Mg2Ir2Ge (space group C2/c) by r2SCAN -> L* value 73, CIE a* -1, CIE b* 2, C* (CIELAB color) 2
Cs8BeZr6Br20 (space group Fm-3m) by r²SCAN+rVV10 -> cesium 5p occupation number per atom 6.0, normalized first moment of the occupied Cs 5p projected density of states about the VBM -8.75 eV, zirconium 4d occupation number per atom 2.9, normalized first moment of the occupied Zr 4d projected density of states about the VBM -2.24 eV, bromine 4p occupation number per atom 5.5, normalized first moment of the occupied Br 4p projected density of states about the VBM -3.63 eV
CsLaW2O8 (cesium lanthanum double tungstate) (space group C2/c) by HSE06 -> calculated energy band gap 5.3 eV
Ho(10-10)/Y2SiO5(20-1) interface by r²SCAN+rVV10 -> shortest nearest-neighbor distance across the interface 2.15 angstrom, interfacial dipole 1.30 eV